[r2SCAN meta-GGA] Ti3CuZn12 [P4/mmm]: partial DOS of Ti 3d states at EF per eV and Ti atom = 1.54, partial DOS of Cu 3d states at EF per eV and Cu atom = 0.063, partial DOS of Zn 3d states at EF per eV and Zn atom = 0.012
[r2SCAN meta-GGA] Ti2IrPdGa2 [P-6m2]: partial DOS of Ti 3d states at EF per eV and Ti atom = 1.13, partial DOS of Ir 5d states at EF per eV and Ir atom = 0.54, partial DOS of Pd 4d states at EF per eV and Pd atom = 0.24, partial DOS of Ga 4s states at EF per eV and Ga atom = 0.064, partial DOS of Ga 4p states at EF per eV and Ga atom = 0.31
[r2SCAN meta-GGA] YMnCoB2 [I-4m2]: partial DOS of Y 4d states at EF per eV and Y atom = 0.31, partial DOS of Mn 3d states at EF per eV and Mn atom = 0.39, partial DOS of Co 3d states at EF per eV and Co atom = 0.62, partial DOS of B 2p states at EF per eV and B atom = 0.15
[r2SCAN+U] IrMnNi2O8 [Cmmm]: partial DOS of Ni 3d states at EF per eV and Ni atom = 0.28, partial DOS of Mn 3d states at EF per eV and Mn atom = 0.18, partial DOS of Ir 5d states at EF per eV and Ir atom = 0.54, partial DOS of O 2p states at EF per eV and O atom = 0.32
[r2SCAN meta-GGA] τ-boride B6Ni21Tm2: partial DOS of Tm 5d states at EF per eV and Tm atom = 0.20, partial DOS of Ni 3d states at EF per eV and Ni atom = 0.57, partial DOS of B 2p states at EF per eV and B atom = 0.19
[r2SCAN meta-GGA] CuFe3Pd12 [P4/mmm]: partial DOS of Fe 3d states at EF per eV and Fe atom = 0.45, partial DOS of Pd 4d states at EF per eV and Pd atom = 0.66, partial DOS of Cu 3d states at EF per eV and Cu atom = 0.27
[r2SCAN meta-GGA] Ru3Rh13 [Amm2]: partial DOS of Ru 4d states at EF per eV and Ru atom = 1.13, partial DOS of Rh 4d states at EF per eV and Rh atom = 1.07
[r2SCAN meta-GGA] TmPdGe [Imm2]: partial DOS of Tm 5d states at EF per eV and Tm atom = 0.39, partial DOS of Pd 4d states at EF per eV and Pd atom = 0.20, partial DOS of Ge 4s states at EF per eV and Ge atom = 0.015, partial DOS of Ge 4p states at EF per eV and Ge atom = 0.36
[r2SCAN+rVV10] AlBa2Te4 [P21/m]: partial DOS of Ba 5d states at EF per eV and Ba atom = 0.013, partial DOS of Al 3p states at EF per eV and Al atom = 0.014, partial DOS of Te 5s states at EF per eV and Te atom = 0.005, partial DOS of Te 5p states at EF per eV and Te atom = 0.10
[r2SCAN meta-GGA] Au6FePd5 [Immm]: partial DOS of Fe 3d states at EF per eV and Fe atom = 1.46, partial DOS of Pd 4d states at EF per eV and Pd atom = 0.41, partial DOS of Au 5d states at EF per eV and Au atom = 0.14
[r2SCAN meta-GGA] Os4Si14Y5 [P21/c]: partial DOS of Y 4d states at EF per eV and Y atom = 0.44, partial DOS of Os 5d states at EF per eV and Os atom = 0.46, partial DOS of Si 3p states at EF per eV and Si atom = 0.19
[r2SCAN+rVV10] BiLa6Sb2Se3 [C2/m]: partial DOS of Se 4p states at EF per eV and Se atom = 0.052